Simulation summary

compound  space group  system  theory  remark  result
SrRhGa4Ge2  P4/mmm  -  r2SCAN meta-GGA  -  Im ε_inter at ħω = 3 eV 17; Im ε_inter at ħω = 5 eV 8.5
vertical PtSeTe/HfSeS heterostructure of monolayers  -  -  r2SCAN+rVV10  unreliable, as it has next to no gap  Eb 14.28 meV Å⁻²; interlayer separation 3.564 Å; interfacial dipole -0.133 eV
HfAs₈O₁₈  C2/c, no. 15  vacant O site (Va_O), 8f site at (0.05, 0.46, 0.15), most favorable growth conditions for the defect  r2SCAN with HSE06 band edges  further charges may be stable; From another starting structure this defect rearranged the whole cell, so a lower form exists, its energies are upper limits, and its levels may be wrong  defect formation energy at mid-gap 0.77 eV
NaAgSe  Pnma  -  r2SCAN shifted to the HSE06 gap  -  theoretical offset of the absorption onset above the band gap 0.09 eV; optical absorption edge at 10 μm⁻¹ (direct transitions only) 2.38 eV; α_direct at λ = 589 nm 8.2 per μm; photovoltaic efficiency limit of a 0.5 μm film from direct optical transitions 24.5 %
KHgAsCl₆  P312, no. 149  -  r2SCAN+rVV10  -  As–Cl nearest-neighbor distance 2.51 Å; Hg–Cl nearest-neighbor distance 2.67 Å; K–Cl nearest-neighbor distance 3.08 Å
Ac₂O(CN₂)₂  C2/c, no. 15  -  r2SCAN meta-GGA  -  number of 2p electrons per oxygen atom in filled states 4.7; VBM-referenced center of mass of the occupied O 2p partial DOS -1.60 eV; number of 2p electrons per nitrogen atom in filled states 3.8; VBM-referenced center of mass of the occupied N 2p partial DOS -2.90 eV
CaAlAtO₆  P-31c, no. 163  -  r2SCAN shifted to the HSE06 gap  -  refractive index for 589 nm light polarised normal to the c axis 2.11; c-axis refractive index at 589 nm 1.92
vertical ZrNCl/MoSi₂N₄ heterostructure of monolayers  -  -  r2SCAN+rVV10  -  Eb 16.61 meV Å⁻²; interlayer separation 3.27 Å; interfacial dipole 0.009 eV
Ba₂CdS₂I₂  I4/mmm, no. 139  -  r2SCAN+rVV10  -  mean Bader effective charge QB of Ba 1.51 e; mean Bader effective charge QB of Cd 0.95 e; mean Bader effective charge QB of S -1.23 e; mean Bader effective charge QB of I -0.76 e
Hf₁₅Ti₁₆FeAl₁₆  P-3m1, no. 164  -  r2SCAN meta-GGA  -  bulk modulus 114 GPa
W4NbMo3  Cm  -  r2SCAN meta-GGA  -  near-Fermi-level density of states (DOS, window half-width ≈ 0.4 eV) 0.448 states/eV per atom; maximum zone-centre vibrational frequency of the computational cell 279.8 cm^-1; mixing energy relative to WMo and WNb in the P21/m structure -32.69 meV/atom
Mg4SeO3  Pm-3m  -  DFT (PBEsol)  -  shear sound speed (polycrystalline) 4.601 km/s; Debye temperature from elastic constants 651.6 K
tetragonal SrRuO₃  I4/mcm, no. 140  isolated Co solute atom  r2SCAN meta-GGA  it replaces Ru; with a chemical potential of -1.12 eV for the replaced atom  impurity solution energy relative to its pure element -1.93 eV
In₄GaAl₃Sb₈  P-4m2, no. 115  -  PET-OMat-S (machine-learned potential)  -  stiffness matrix element C44 29.45 GPa; ν_VRH 0.276; empirical-model Hv 3.333 GPa; polycrystalline longitudinal sound velocity 3.797 km/s; shear sound speed (polycrystalline) 2.112 km/s; Debye temperature from elastic constants 217.8 K
ZrRuSi in contact with diamond(001)  -  -  r2SCAN meta-GGA  -  interfacial energy per unit area (γ_int) 3.75 J/m^2
GeOSe  P2₁/c, no. 14  -  r2SCAN+rVV10  -  shear modulus 13.7 GPa; elastic modulus (E) 33.6 GPa; Poisson ratio 0.22; theoretical density 4.27 g/cm3; inverse volume compressibility 14.9 GPa; universal anisotropy factor AU 2.8
Ru₂GaP  P4/mmm, no. 123  -  r2SCAN meta-GGA  -  magnitude of e²qQ/h at the Ga site 3.30 MHz; highest nuclear quadrupole resonance frequency of gallium 1.65 MHz; Vzz(P) 0.12 ×10²¹ V/m²; (Vxx − Vyy)/Vzz at the P site 0.00
Cu₃TaS₄(100) grown on Si(100)  -  -  r2SCAN+rVV10  -  minimum distance across the interface d_min 2.35 Å
Ag15InAl4  P4/mmm  -  r2SCAN meta-GGA  -  formation energy -0.02 eV per atom
CaMn₂SnO₆  R3, no. 146  -  r2SCAN+U  -  total magnetic moment per atom 0.80 Bohr magnetons per atom
SrAg₅(0001) grown on AlAsO₄(0001)  -  -  r2SCAN+rVV10  this method failed a lab check: work of separation  interface separation energy 1.80 J/m^2
GaVO₄  P2/c, no. 13  with the lattice vectors of GaTaO₄  HSE06+BSE  -  binding energy Eb of the lowest-energy direct exciton 0.325 eV; lowest bright exciton energy 2.579 eV
LaScSe₃  Pnma, no. 62  -  r2SCAN+rVV10  -  r.m.s. amplitude of vibration of lanthanum parallel to the a axis at 298 K 0.110 Å; b-axis RMS displacement of La at 298 K 0.078 Å; La c-axis RMS displacement at 298 K 0.094 Å; r.m.s. amplitude of vibration of scandium parallel to the a axis at 298 K 0.095 Å; b-axis RMS displacement of Sc at 298 K 0.089 Å; Sc c-axis RMS displacement at 298 K 0.087 Å
FeRh₄Zn₂Si  P4/mmm, no. 123  -  r2SCAN meta-GGA  -  optical reflectivity R at 450 nm 56 %; optical reflectivity R at 550 nm 54 %; optical reflectivity R at 633 nm 53 %; optical reflectivity R at 650 nm 53 %